Calculations on K2Al3 [#139] with r2SCAN yield an electron effective mass m* of 0.24 m0.